Zr4RuRh in P4/mmm | DFT-r2SCAN | unit cell volume (Z = 1): 114.8 Å³
ZnSnO2 in Imma | r2SCAN+D3(BJ) | unit cell volume (Z = 4): 264.7 Å³
Pt5SbSi in P4/mmm | PET-OMat-S (machine-learned potential) | unit cell volume: 115.7 Å³ | number of formula units Z: 1
Cs3Na2HgF9 in P-3m1 | DFT-r2SCAN | unit cell volume: 272.6 Å³ | number of atoms in the cell: 15
In2Ga4AlN7 in Imm2 | GFN1-xTB (tight binding) | unit cell volume: 388.6 Å³ | number of atoms in the cell: 28
Mg4RhNi in I422 | DFT-PBEsol | unit cell volume: 210.0 Å³ | number of formula units Z: 2
In4I4Br in C2/m | r2SCAN+rVV10 | unit cell volume: 695.5 Å³ | number of atoms in the cell: 18
CaCuAs in P6_3/mmc | DFT-PBEsol | unit cell volume: 116.3 Å³ | number of formula units Z: 2
GeTiO4 in Cmmm | revPBE | unit cell volume: 126.7 Å³ | number of atoms in the cell: 12 | volume per atom: 10.56 Å³
WMo3Te8 in Pmm2 | rev-vdW-DF2 | unit cell volume: 307.7 Å³ | number of formula units Z: 1
SnMoS2Se2 in P3m1 | PBE+D3(BJ) | unit cell volume (6 atoms): 124.6 Å³ | volume per atom: 20.76 Å³
TlAt in Fm-3m | DFT-PBEsol | unit cell volume (8 atoms): 339.1 Å³
B2 VRu in Pm-3m | DFT-r2SCAN | unit cell volume (Z = 1): 26.62 Å³ | volume per atom: 13.31 Å³
chromium sulfide bromide in Pmmn | DFT (LDA) | unit cell volume: 125.3 Å³ | number of atoms in the cell: 6 | volume per atom: 20.88 Å³
Ca8PdAu5Zn2 in Fmm2 | DFT-PBEsol | unit cell volume (64 atoms): 1567 Å³
SrCdSi2P4 in I-4 | r2SCANh | unit cell volume (16 atoms): 351.8 Å³
YMnCo4 in F-43m | DFT-r2SCAN | unit cell volume (24 atoms): 335.0 Å³ | volume per atom: 13.96 Å³
Rb3NbSe2Te2 in Fmm2 | DFT-r2SCAN | unit cell volume: 1297 Å³ | number of formula units Z: 4
Ni2PdSn in Cmcm | MACE-MPA-0 (machine-learned potential) | unit cell volume (16 atoms): 226.0 Å³
Zn2SnGeP4 in I-4 | DFT (LDA) | unit cell volume: 331.4 Å³ | number of formula units Z: 2 | volume per atom: 20.71 Å³
NaPt2In in I4/mmm | DFT-r2SCAN | unit cell volume (8 atoms): 134.8 Å³
AgVO3 in R-3 | DFT-r2SCAN | unit cell volume (hexagonal axes, 30 atoms): 356.1 Å³
NaTiHfTe4 in Cm | SevenNet-0 (machine-learned potential) | unit cell volume: 438.8 Å³ | number of formula units Z: 2
Cs2P2SO5 in Imm2 | DFT-PBEsol | unit cell volume (Z = 2): 467.2 Å³